First-principles data

According to r2SCAN meta-GGA, PbSrTi2O6 in P4/mmm (at 4 GPa) has a change in volume of -1.990 %.
At the r2SCAN meta-GGA level, tricobalt nitride in P-6m2 shows a lowest optical phonon at the zone centre (negative if imaginary) of -283.1 cm⁻¹.
At the r2SCAN+rVV10 level, BiSb7Te12 in C2/m shows an energy above hull of 0.0 meV/atom, a cohesive energy of 2.76 eV/atom, a density of 6.50 g/cm³ and a formation energy with spin-orbit coupling of -0.134 eV/atom.
At the r2SCAN meta-GGA level, O5 Ta1 V1(10-1) in P2_1/c (outermost layer O, subsurface O, O, V, V, O and TaO3) shows a surface energy of 0.9 J/m².
According to r2SCAN and r2SCAN+rVV10, O8 Pb1 Se2 Tl2 in R-3m (remark: has imaginary modes) has an electronic permittivity of 4.01, a refractive index of 2.00, a birefringence of 0.005, a reflectance below the gap of 0.111, an electronic polarisability of 24.8 Å³ per formula unit and a highest polar longitudinal frequency of 901 cm-1.
According to HSE06 hybrid DFT, Bi1 Li3 S4 in I-42m has a hole mass (harmonic mean over directions) of 0.669 m_e, a shear modulus (Hill average) of 13.71 GPa, a Young's modulus (Hill average) of 35.65 GPa, an elastic constant C11 of 39.26 GPa, an elastic constant C12 of 23.79 GPa and an elastic constant C13 of 25.07 GPa.
According to r2SCAN meta-GGA, Cs1 H1 O3 Se1 in P-1 has a hole mass (at 17° from the normal to the ab plane) of 2.5 m_e, a hole mass (at 16° from b) of 4.5 m_e and a hole mass (at 14° from a) of 24 m_e.
According to r2SCAN+rVV10, C16H22CdN4O8 in P-1 has an electron mass (along b) of 0.54 m_e, an electron mass (at 14° from a) of 8.1 m_e and an electron mass (at 6° from the normal to the ab plane) of 33 m_e.
According to PBEsol on HSE06 bands+SOC, In1 Pt1 Ta1 in F-43m has a hole mobility at 300 K (mean over directions) of 206.6 cm²/(V s).
According to GAM, C2 In2 Ta1 Ti3 in P3m1 has a calculated band gap of 0.0 eV.
At the revTPSS level, Ca2YCu3 in P4/mmm shows a density of states within about 0.2 eV of the Fermi level of 0.721 states/eV per atom.
According to r2SCAN meta-GGA, Cu1 Si1 in Pnma has a plasma frequency of 3.05 eV, a rms Fermi velocity of 6.10 ×10⁵ m/s, a resistivity times mean free path of 36.0 ×10⁻¹⁶ Ω m², a lowest plasma frequency of 2.16 eV, a highest plasma frequency of 4.11 eV and a resistivity times mean free path along best axis of 21.5 ×10⁻¹⁶ Ω m².